DFT results

| crystal | symmetry | method | result |
|---|---|---|---|
| Al3Si | P2_1/m | r²SCAN | unit cell volume 549.4 Å³; number of formula units Z 8 |
| LaAlTeSe | Pm | PET-MAD-S 1.6+D3(BJ) (machine-learned potential) | unit cell volume 328.6 Å³; number of formula units Z 3 |
| CaZnHgF6 | Imm2 | r²SCAN | unit cell volume (Z = 2) 227.7 Å³ |
| In2SnS | I-42d | PET-OMAD-S+D3(BJ) (machine-learned potential) | unit cell volume 471.9 Å³; number of atoms in the cell 16; volume per atom 29.50 Å³ |